First-principles data

Mo3Ag (Pm-3m) | PBE | density of states within about 0.2 eV of the Fermi level: 0.627 states/eV per atom | mean Fermi velocity: 6.156 10⁵ m/s | shear modulus (Hill average): 88.54 GPa | Young's modulus (Hill average): 234.5 GPa | elastic constant C11: 275.9 GPa | elastic constant C12: 196.2 GPa
body-centered cubic Au | PBE | lattice constant a: 3.302 Å | density: 18.17 g/cm³ | mean distance to the nearest neighbour: 2.860 Å | mean distance from Au to its 8 nearest neighbours: 2.860 Å; vs experiment: Au (fc cubic, Fm-3m): density = 19.3 g/cm³ (293 K)
Li3 P1 (No. 225) | GW (G₀W₀@PBE) | computed band gap: 2.36 eV
Cs1 O6 Te1 V1 (No. 46) | r2SCAN | density: 5.27 g/cm³ | energy above competing phases: -43 meV/atom | cohesive energy: 4.63 eV/atom